When orthorhombic FePt2Ni (Pmmm, orthorhombic) is calculated with WC, the net magnetic moment is 4.06 μB per formula unit.
We ran DFT (PBEsol) on Li3ErBi2 (P-3m1) (remark: another spin order may be lower) and found that its net magnetic moment is 2.60 μB per formula unit.
When cubic Ba2NdPaO6 (Fm-3m, cubic) is calculated with hybrid DFT (HSE06) (remark: another spin order may be lower), the net magnetic moment is 3.0 μB per formula unit.
We ran r²SCAN+rVV10 on trigonal Gd2TeS2 (P-3m1, trigonal) and found that its net magnetic moment is 0.00 μB per formula unit.
We ran r²SCAN+rVV10 on trigonal manganese ditelluride (P-3m1, trigonal) and found that its net magnetic moment is 3.14 μB per formula unit.
We ran DFT (PBEsol) on PdPtCu2 (P-6m2) and found that its net magnetic moment is 0.00 μB per formula unit.
We ran r²SCAN+rVV10 on orthorhombic LaNiSn3 (Cmmm, orthorhombic) and found that its net magnetic moment is 0.00 μB per formula unit.
When AlB2-type zirconium diboride is calculated with DFT (LDA), the net magnetic moment is 0.00 μB per formula unit.
We ran r²SCAN+rVV10 on Y2FeS5 (Pnnm) and found that its net magnetic moment is 0.00 μB per formula unit.
We ran hybrid DFT (HSE06) on rhombohedral lithium indium selenide (R-3m, rhombohedral) and found that its net magnetic moment is 0.00 μB per formula unit.
When tetragonal CaAcSb (I4/mmm, tetragonal) is calculated with DFT (PBEsol), the net magnetic moment is 0.00 μB per formula unit.
We ran DFT (r2SCAN) on cubic RaSiF6 (F-43m, cubic) and found that its net magnetic moment is 0.00 μB per formula unit.
We ran DFT (PBEsol) on orthorhombic MnVO4 (Cmmm, orthorhombic) and found that its net magnetic moment is 3.19 μB per formula unit.
When Heusler Ni2MnSb is calculated with DFT (r2SCAN), the net magnetic moment is 4.33 μB per formula unit.
We ran DFT (PBEsol) on orthorhombic Cu3Co2PtNi2 (Fmmm, orthorhombic) (remark: another spin order may be lower) and found that its net magnetic moment is 4.67 μB per formula unit.
We ran DFT (LDA) on monoclinic PtZn4Co4 (Cm, monoclinic) (remark: another spin order may be lower) and found that its net magnetic moment is 4.84 μB per formula unit.